DFT results

BTa₂ (space group P3̄m1, no. 164) by PET-OMat-S (machine-learned potential) => lowest optical phonon frequency at Γ (imaginary shown as negative) 137.7 cm⁻¹
AlBNAs (space group R3m) by PBE+rVV10L => lowest optical phonon frequency at Γ (imaginary shown as negative) 152.8 cm⁻¹
GeLi₂O₆W (space group P4/m, no. 83) by PET-MAD-S 1.6 (machine-learned potential) => lowest optical phonon frequency at Γ (imaginary shown as negative) -205.0 cm⁻¹
Gd₂SSe (space group R3̄m, no. 166) by SevenNet-l3i5 (machine-learned potential) => lowest optical phonon frequency at Γ (imaginary shown as negative) 89.54 cm⁻¹
TiSiC2 (space group P3m1), +0.75% biaxial strain in the (0001) plane by PBEsol => lowest optical phonon frequency at Γ (imaginary shown as negative) 205.3 cm⁻¹
BPSe₄ (space group I4̄, no. 82) by PBEsol => lowest optical phonon frequency at Γ (imaginary shown as negative) 71.13 cm⁻¹, mean high-frequency relative permittivity 8.502, n_avg (long-wavelength limit, mean over directions) 2.916
alpha-Sn (space group Fd3̄m, no. 227), +2% [111] uniaxial strain by PBE => lowest optical phonon frequency at Γ (imaginary shown as negative) 177.9 cm⁻¹
c-BN, +3% [110] uniaxial strain by PBEsol => lowest optical phonon frequency at Γ (imaginary shown as negative) 968.1 cm⁻¹, Tr(κL)/3 at room temperature 725.0 W/(m K), average κL at room temperature (isotopically pure) 1513 W/(m K) [measured: unstrained BN (zinc blende, F-43m): thermal conductivity = 7.4 W/(cm K) (300 K, highest experimentally achieved)]
hexagonal diamond Si, [11̄00]–[112̄0] shear strain: +0.75% by PBEsol => lowest optical phonon frequency at Γ (imaginary shown as negative) 93.65 cm⁻¹, Tr(κL)/3 at room temperature 96.50 W/(m K), lattice thermal conductivity κ⊥ (normal to c) at room temperature 103.8 W/(m K), c-axis component of the lattice thermal conductivity tensor at room temperature 81.99 W/(m K), average κL at room temperature (isotopically pure) 101.0 W/(m K) [measured: unstrained Si (Fd-3m): thermal conductivity = 150 W/(m K) (bulk); unstrained Si (diamond cubic, Fd-3m): thermal conductivity = 150 W/(m K) (300 K)]
hcp Cd, under an applied pressure of 2 GPa by PET-OMat-S (machine-learned potential) => lowest optical phonon frequency at Γ (imaginary shown as negative) 48.06 cm⁻¹
GaIn₅P₅Sb (space group P3m1, no. 156) by PET-MAD-S 1.6 (machine-learned potential) => lowest optical phonon frequency at Γ (imaginary shown as negative) 28.58 cm⁻¹
NiAs-type AsCo by LDA => lowest optical phonon frequency at Γ (imaginary shown as negative) 142.4 cm⁻¹